Calculated properties

Ba₂LaRuO₆ (R3̄, #148), +0.75% biaxial strain in the (0001) plane | HSE06 (remark: not the ground state) | cell length a: 6.107 angstrom | c-axis lattice parameter: 14.52 angstrom | ρ_calc: 6.488 g/cm3 | average nearest-neighbour interatomic distance: 2.160 angstrom | shortest bond length from Ba to its first coordination sphere: 2.786 angstrom | maximum distance from Ba to its first-shell neighbors: 3.094 angstrom